## K3Na2SnP3 in Cmce, Na on Sn's site
r2SCAN+rVV10 with HSE06 band edges results
remark: further charges may be stable
zero phonon line (electron capture at charge 0): 1.40 eV
relaxation energy (electron capture at charge 0): 0.17 eV
emission peak if radiative (electron capture at charge 0): 1.23 eV
emission width at 300 K (electron capture at charge 0): 0.22 eV

## RhFeMnSi in No. 216
DFT-r2SCAN results
magnetic moment: 0.0 μB per atom

## HfScN2 in No. 123
DFT-r2SCAN results
resistivity at 300 K of a square wire 8 nm wide in r2SCAN: 18.9 μΩ cm

## Ti2GaC MAX phase in P63/mmc
DFT-r2SCAN results
mean linear thermal expansion (1000 K): 8.9 ppm/K
mean linear thermal expansion (1300 K): 9.0 ppm/K

## V2HfNa3S6 in No. 12
DFT-r2SCAN results
distance to the next valence band of its spin: 0.03 eV

## BaNH11B2 in No. 62
DFT-r2SCAN results
bulk modulus: 17 GPa

## SrLiP3O9(0 1 1) in No. 2, Li termination above a half-occupied layer of O, SrO and O, from the bulk band edges
DFT-r2SCAN results
surface ionization energy: 6.7 eV

## Na2N2H18B12 in No. 164
r2SCAN+rVV10 results
shear modulus: 6.0 GPa
Young's modulus: 16.1 GPa
Poisson ratio: 0.34
density: 1.19 g/cm³
hydrostatic bulk modulus: 16.9 GPa
universal anisotropy index: 1.4

## wolframite-type magnesium molybdate
DFT-HSE06 results
remark: without LO-TO splitting
highest zone-center phonon: 933 cm⁻¹

## a-Ge27Te46Se27 (at.%)
r2SCAN with HSE06's shift results
remark: a learned potential made the glass
refractive index at 1550 nm: 3.435

## ordered Cd0.2Zn0.8Te in No. 156
r2SCAN+rVV10 results
energy above hull: 18 meV/atom
cohesive energy: 2.57 eV/atom
density: 5.73 g/cm³
formation energy with spin-orbit coupling: -0.504 eV/atom

## YTe2 in No. 129
PBEsol + SOC results
superconducting gap: 0.056 meV
London penetration depth: 51 nm
coherence length: 2900 nm
Sommerfeld coefficient with phonon enhancement: 1.9 mJ/(K² mol of formula units)
states of both spins at Fermi level: 0.19 per eV per atom
plasma energy: 4.7 eV

## Rh2W5Ta in No. 115
rVV10 results
density of states within about 0.2 eV of the Fermi level: 1.163 states/eV per atom

## C9H11N3O3S2 in P-1
r2SCAN+rVV10 results
electron density of states mass: 7.0 m_e
effective density of conduction states at 300 K: 4.6e+20 per cm³
distance to the next conduction band: 0.13 eV
hole mass: 7.9 m_e
hole density of states mass: 5.6 m_e
effective density of valence states at 300 K: 3.3e+20 per cm³

## Pd3Ni7 in No. 12
DFT-r2SCAN results
log moment slope with log volume: 0.57

## La2Rh3Ge5 in Ibam
DFT-r2SCAN results
electrons per atom (filled shells, La 5d): 2.2
band centre from the Fermi level (filled shells, La 5d): -2.75 eV
electrons per atom (filled shells, La 4f): 0.2
band centre from the Fermi level (filled shells, La 4f): -1.92 eV
electrons per atom (filled shells, Rh 4d): 8.3
band centre from the Fermi level (filled shells, Rh 4d): -2.77 eV